Simulation summary

crystal; space group; system; theory; total magnetic moment per atom [μ_B/atom]
LiBiS2; P-3m1, #164; -; r2SCAN+rVV10; 0.00
Au4SiO8; I4_1/a, #88; -; r2SCANh; 0.00
Lu6Cu23; Fm-3m, #225; -; DFT (r2SCAN); 0.00
Mn6CN2; P-31m, #162; at 10 GPa; DFT (PBEsol); 1.09